Computed values

r²SCAN run on KBiTe2 (space group R-3m) finished: magnetic moment = 0.00 μB per atom